Calculated properties

| Crystal | Symmetry | Theory | Result |
|---|---|---|---|
| ClCuLaNb<sub>2</sub>O<sub>7</sub> | P4/mmm | r2SCAN+U | principal component of the electric field gradient at the chlorine site -13.1 ×10²¹ V/m²; Cl-site field-gradient asymmetry parameter 0.02; magnitude of the Cl quadrupole coupling constant 25.9 MHz; highest pure quadrupole resonance frequency of chlorine 13.0 MHz |
| AgF<sub>6</sub>MgZn | C2/c | r2SCAN | principal component of the electric field gradient at the silver site -22.0 ×10²¹ V/m²; Ag-site field-gradient asymmetry parameter 0.24; principal component of the electric field gradient at the magnesium site 0.90 ×10²¹ V/m²; Mg-site field-gradient asymmetry parameter 0.21; magnitude of the Mg quadrupole coupling constant 4.31 MHz; highest pure quadrupole resonance frequency of magnesium 1.28 MHz |
| Sn<sub>6</sub>V<sub>6</sub>Y | P6/mmm | r2SCAN | principal component of the electric field gradient at the yttrium site -1.75 ×10²¹ V/m²; Y-site field-gradient asymmetry parameter 0.00; principal component of the electric field gradient at the vanadium site -5.89 ×10²¹ V/m²; V-site field-gradient asymmetry parameter 0.96; magnitude of the V quadrupole coupling constant 7.41 MHz; highest pure quadrupole resonance frequency of vanadium 1.43 MHz |
| FrMgSb | P4/nmm | r2SCAN+rVV10 | principal component of the electric field gradient at the francium site 0.78 ×10²¹ V/m²; Fr-site field-gradient asymmetry parameter 0.00; principal component of the electric field gradient at the magnesium site 0.38 ×10²¹ V/m²; Mg-site field-gradient asymmetry parameter 0.00; magnitude of the Mg quadrupole coupling constant 1.84 MHz; highest pure quadrupole resonance frequency of magnesium 0.552 MHz |
| B<sub>2</sub>F<sub>8</sub>Ge | C2 | r2SCAN+rVV10 | principal component of the electric field gradient at the germanium site -8.90 ×10²¹ V/m²; Ge-site field-gradient asymmetry parameter 0.13; magnitude of the Ge quadrupole coupling constant 42.2 MHz; highest pure quadrupole resonance frequency of germanium 7.02 MHz; principal component of the electric field gradient at the boron site 0.96 ×10²¹ V/m²; B-site field-gradient asymmetry parameter 0.78 |
| Cu2Au2Ge | C2/m | r2SCAN | principal component of the electric field gradient at the copper site 1.85 ×10²¹ V/m²; Cu-site field-gradient asymmetry parameter 0.82; magnitude of the Cu quadrupole coupling constant 9.86 MHz; highest pure quadrupole resonance frequency of copper 5.46 MHz; principal component of the electric field gradient at the germanium site -4.96 ×10²¹ V/m²; Ge-site field-gradient asymmetry parameter 0.48 |
| La<sub>2</sub>Te<sub>3</sub>Y | Immm | r2SCAN+rVV10 | principal component of the electric field gradient at the lanthanum site -2.01 ×10²¹ V/m²; La-site field-gradient asymmetry parameter 0.18; magnitude of the La quadrupole coupling constant 10.0 MHz; highest pure quadrupole resonance frequency of lanthanum 2.14 MHz; principal component of the electric field gradient at the yttrium site 2.93 ×10²¹ V/m²; Y-site field-gradient asymmetry parameter 0.02 |
| AsHSe<sub>2</sub> | P-1 | r2SCAN+rVV10 | principal component of the electric field gradient at the arsenic site -10.7 ×10²¹ V/m²; As-site field-gradient asymmetry parameter 0.48; magnitude of the As quadrupole coupling constant 80.1 MHz; highest pure quadrupole resonance frequency of arsenic 41.6 MHz; principal component of the electric field gradient at the hydrogen site 1.63 ×10²¹ V/m²; H-site field-gradient asymmetry parameter 0.14 |
| LaMg<sub>5</sub>Ru<sub>2</sub> | P4<sub>2</sub>/ncm | r2SCAN | principal component of the electric field gradient at the lanthanum site 36.0 ×10²¹ V/m²; La-site field-gradient asymmetry parameter 0.31; magnitude of the La quadrupole coupling constant 179 MHz; highest pure quadrupole resonance frequency of lanthanum 38.0 MHz; principal component of the electric field gradient at the ruthenium site 11.4 ×10²¹ V/m²; Ru-site field-gradient asymmetry parameter 0.72 |
| Zr3Rh2Cu | P4/mmm | r2SCAN | principal component of the electric field gradient at the rhodium site -2.60 ×10²¹ V/m²; Rh-site field-gradient asymmetry parameter 0.00; principal component of the electric field gradient at the copper site 1.87 ×10²¹ V/m²; Cu-site field-gradient asymmetry parameter 0.00; magnitude of the Cu quadrupole coupling constant 9.95 MHz; highest pure quadrupole resonance frequency of copper 4.97 MHz |
| BaGeI<sub>8</sub>Sr<sub>2</sub> | P2/m | r2SCAN+rVV10 | principal component of the electric field gradient at the barium site 4.88 ×10²¹ V/m²; Ba-site field-gradient asymmetry parameter 0.56; magnitude of the Ba quadrupole coupling constant 27.9 MHz; highest pure quadrupole resonance frequency of barium 14.6 MHz; principal component of the electric field gradient at the strontium site 0.90 ×10²¹ V/m²; Sr-site field-gradient asymmetry parameter 0.79 |
| Ba<sub>2</sub>Cl<sub>2</sub>Cu<sub>3</sub>O<sub>4</sub> | I4/mmm | r2SCAN+U | principal component of the electric field gradient at the barium site -2.31 ×10²¹ V/m²; Ba-site field-gradient asymmetry parameter 0.01; magnitude of the Ba quadrupole coupling constant 13.2 MHz; highest pure quadrupole resonance frequency of barium 6.60 MHz; principal component of the electric field gradient at the oxygen site 8.39 ×10²¹ V/m²; O-site field-gradient asymmetry parameter 0.59 |
| Be<sub>4</sub>TcTi | F-43m | r2SCAN | principal component of the electric field gradient at the titanium site 0.00 ×10²¹ V/m²; principal component of the electric field gradient at the technetium site 0.00 ×10²¹ V/m²; principal component of the electric field gradient at the beryllium site 0.27 ×10²¹ V/m²; Be-site field-gradient asymmetry parameter 0.00; magnitude of the Be quadrupole coupling constant 0.341 MHz; highest pure quadrupole resonance frequency of beryllium 0.171 MHz |
| AsTeY<sub>2</sub> | P6<sub>3</sub>/mmc | r2SCAN+rVV10 | principal component of the electric field gradient at the yttrium site -0.71 ×10²¹ V/m²; Y-site field-gradient asymmetry parameter 0.00; principal component of the electric field gradient at the arsenic site 1.82 ×10²¹ V/m²; As-site field-gradient asymmetry parameter 0.00; magnitude of the As quadrupole coupling constant 13.7 MHz; highest pure quadrupole resonance frequency of arsenic 6.85 MHz |
| CuAu-ordered GaSb<sub>0.5</sub>As<sub>0.5</sub> | - | r2SCAN+rVV10 | principal component of the electric field gradient at the gallium site -1.10 ×10²¹ V/m²; Ga-site field-gradient asymmetry parameter 0.43; magnitude of the Ga quadrupole coupling constant 4.55 MHz; highest pure quadrupole resonance frequency of gallium 2.34 MHz; principal component of the electric field gradient at the antimony site 3.07 ×10²¹ V/m²; Sb-site field-gradient asymmetry parameter 0.00 |
| C<sub>4</sub>H<sub>4</sub>AgF<sub>4</sub>N<sub>2</sub>NbO | Cmce | r2SCAN+rVV10 | principal component of the electric field gradient at the silver site -19.2 ×10²¹ V/m²; Ag-site field-gradient asymmetry parameter 0.30; principal component of the electric field gradient at the niobium site -3.98 ×10²¹ V/m²; Nb-site field-gradient asymmetry parameter 1; magnitude of the Nb quadrupole coupling constant 30.8 MHz; highest pure quadrupole resonance frequency of niobium 4.70 MHz |